DFT-r2SCAN predicts that InCa2SbO6 (C2/m, #12) (-1.6% biaxial strain in the (100) plane) has a volume of 12 Å³ per atom.